DFT results

With DFT-PBEsol, we obtain for Cd₂Sn₂S₃Se (Cm, monoclinic) (in the unit cell of Pb₂Sn₂S₃Se) (remark: without LO-TO splitting) a top optical phonon of 249 cm-1. Calculations on MgIn₂S₄ (I4̄2m, tetragonal) (at T = 300 K) with r2SCAN+rVV10 yield a lattice thermal conductivity of 8.0 W/(m K), an isotopically pure lattice thermal conductivity of 8.0 W/(m K), a lattice thermal conductivity in 100 nm grains of 4.3 W/(m K), a lattice thermal diffusivity of 5.3 mm²/s, an isochoric heat capacity of 1.50 MJ/(m³ K) and a heat capacity weighted anharmonic linewidth percent of frequency of 1.3. With DFT-r2SCAN, we obtain for Cr2MnFeAl2 (P4mm) an elastic constant (C11) of 140 GPa, an elastic constant (C12) of 55.0 GPa, an elastic constant (C13) of 93.7 GPa, an elastic constant (C33) of 133 GPa, an elastic constant (C44) of 129 GPa and an elastic constant (C66) of 116 GPa. Calculations on a chlorine monovacancy in DyMoO₄Cl (C2/m, monoclinic) with r2SCAN with HSE06 band edges (remark: further charges may be stable) yield a unpaired electrons (charge +1) of 0.00 and a unpaired electrons (charge 0) of 1. With DFT-r2SCAN, we obtain for C₁₁H₁₂Cl₂ (P1̄, triclinic) a r2SCAN gap without the coupling of 4.34 eV. With r2SCAN with HSE06 band edges, we obtain for Rh on ZnTe(110) (remark: this method failed a lab check: a barrier's change between two contacts on one III–V crystal; this method failed a lab check: a barrier's change between two nitrides or other such compounds on Si or Ge) an electron barrier of 1.21 eV and a hole barrier of 0.754 eV. With DFT-r2SCAN, we obtain for Hf₆GaAs₂ (P6̄2m, hexagonal) a volume of 19.3 Å³/atom. With DFT-HSE06, we obtain for YNi₄GaAl₂ (R3̄m, rhombohedral) a bulk modulus of 124 GPa. With DFT-HSE06, we obtain for an yttrium–yttrium defect pair (Y_La–Y_La) in hexagonal La₂O₃ (P3̄m1, trigonal) (remark: a level of Y_La(-1) may be missing) a binding energy (positive if they attract) (Y_La(-1) + Y_La(0) → Y_La–Y_La(-1)) of -0.02 eV. Calculations on Cu₂AlBS₄ (I4̄, tetragonal) with DFT-r2SCAN yield a volume of 16.1 Å³/atom. Calculations on K on Ba's site in double perovskite Ba2YSbO6 (Fm-3m) with DD-RSH-CAM (remark: further charges may be stable) yield a transition level above valence band (0/-1) of 1.37 eV and a transition level below conduction band (0/-1) of 5.78 eV. With DFT-r2SCAN, we obtain for TaRh6Sn (P4/mmm) a colour CIELAB (L*) of 83, a colour CIELAB (a*) of -3, a colour CIELAB (b*) of -1 and a colour CIELAB (C*) of 3. With DFT-HSE06, we obtain for RhIrPdPt (R3m, rhombohedral) a calculated band gap of 0.00 eV. With DFT (LDA), we obtain for SrCaCd2 (Fm-3m) (on the lattice of SrCaAg2) a lowest optical phonon at the zone centre (negative if imaginary) of 78.32 cm⁻¹. With DFT-r2SCAN, we obtain for Y5In2O2 (Imma) a bulk modulus of 74 GPa. With DFT-PBEsol, we obtain for La₄Sc (R3̄m, rhombohedral) a lowest optical phonon at the zone centre (negative if imaginary) of 31.96 cm⁻¹. With DFT-r2SCAN, we obtain for NiAg (R-3m) a volume of 14.0 Å³/atom. With DFT-r2SCAN, we obtain for RuCu₅Zn₆ (Immm, orthorhombic) a reflectance (450 nm) of 58 %, a reflectance (550 nm) of 67 %, a reflectance (633 nm) of 70 % and a reflectance (650 nm) of 71 %. Calculations on Sc₅Ge₄ (C2/m, monoclinic) with DFT-r2SCAN yield a magnetisation of 0.066 T and a spin polarisation at Fermi level of 14 %. With r2SCAN with spin–orbit coupling, we obtain for valence-band holes in ZnSe (R3m, rhombohedral) a Seebeck coefficient at 600 K (doping 1e+18 per cm³) of 599 μV/K, a Seebeck coefficient at 600 K (doping 1e+19 per cm³) of 402 μV/K, a Seebeck coefficient at 600 K (doping 1e+20 per cm³) of 214 μV/K and a Seebeck coefficient at 600 K (doping 1e+21 per cm³) of 76 μV/K. With DFT-HSE06, we obtain for C8H18N2NiS2 (Pc) a calculated least direct gap of 3.56 eV and a calculated band gap with spin-orbit coupling of 3.53 eV. With DFT-HSE06, we obtain for W₂N₃Cl₃ (Pm, monoclinic) (remark: doubtful: it includes the strain energy of another functional's geometry) an energy of formation of -0.28 eV/atom. With DFT-r2SCAN, we obtain for Ru-99 Mossbauer data on La₅Ru₂Pt (I4/mcm, tetragonal) an isomer shift against Ru metal (Ru) of 0.17 mm/s, a quadrupole coupling (Ru) of -0.42 mm/s, a field gradient Vzz (Ru) of -5.41 ×10²¹ V/m² and a field gradient's asymmetry (Ru) of 0.34. Calculations on CoW on amorphous SiO2 with r2SCAN with HSE06 band edges (remark: a learned potential made the glass; doubtful) yield a hole barrier of 4.87 eV.